CaOF (C2/m); N12; cell volume V: 153.7 Å³; number of formula units Z: 4; volume per atom: 12.81 Å³